Calculated properties

Crystal  Symmetry  System  Theory  Remark  Surface energy γ [J/m^2]
As2Se6Te  C2/m  (110) facet  r²SCAN+D4  perhaps lowered by a distortion  0.21
In3Li2Sn3  Imm2  (100) facet  r²SCAN  -  0.59